DFT results

r2SCAN+rVV10 gives the Ca-Ni-Cu compound Ca2NiCu [No. 160] a unit-cell volume (hexagonal axes) of 303.0 Å³ and a number of atoms in the cell of 12.

r2SCAN predicts that Ti4ZnN2 [P63/mmc] has a unit-cell volume of 178.5 Å³ and a number of atoms in the cell of 14.

r2SCAN+rVV10 predicts that GeSb2 [No. 164] has a unit-cell volume (3 atoms) of 75.93 Å³.

r2SCAN gives PrRh2Si2 [I4/mmm] a unit-cell volume of 171.8 Å³ and a number of atoms in the cell of 10.

SevenNet-l3i5 (machine-learned potential) gives BaPbNb2O6 [P4/mmm] a unit-cell volume (10 atoms) of 141.5 Å³.

r2SCAN+rVV10 gives Cs2Ag2TiTe4 [P42/mcm] a unit-cell volume of 632.9 Å³, a number of formula units Z of 2 and a volume per atom of 35.16 Å³.

r2SCAN+rVV10 gives vanadia (V2O5) [No. 75] a unit-cell volume of 339.1 Å³ and a number of formula units Z of 4.

r2SCAN+D3 gives the potassium gold tin sulfide K2Au2SnS4 [No. 2] a unit-cell volume (Z = 2) of 475.6 Å³.

r2SCAN predicts that the zinc molybdenum nitride Zn4MoN4 [No. 113] has a unit-cell volume of 892.8 Å³ and a number of atoms in the cell of 72.

r2SCAN gives ScZrCSe [No. 187] a unit-cell volume of 131.3 Å³ and a number of formula units Z of 2.

PET-MAD-S 1.6 (machine-learned potential) predicts that MgCd3SeTe3 [No. 25] has a unit-cell volume (8 atoms) of 263.8 Å³.

PBEsol gives the Sc-Ru-Co compound Sc2RuCo3 [No. 166] a unit-cell volume (hexagonal axes, Z = 3) of 245.5 Å³.

r2SCAN gives the magnesium cadmium oxide Mg4Cd3O7 [No. 12] a unit-cell volume (28 atoms) of 310.1 Å³.

rev-vdW-DF2 predicts that TiSnPtS6 [P3m1] has a unit-cell volume of 183.3 Å³ and a number of atoms in the cell of 9.

PET-OMat-S (machine-learned potential) predicts that the zinc yttrium selenide ZnY2Se4 [No. 227] has a unit-cell volume (56 atoms) of 1534 Å³ and a volume per atom of 27.40 Å³.

r2SCAN gives the Y-Pd-Ga compound Y2PdGa7 [No. 99] a unit-cell volume (Z = 1) of 188.2 Å³.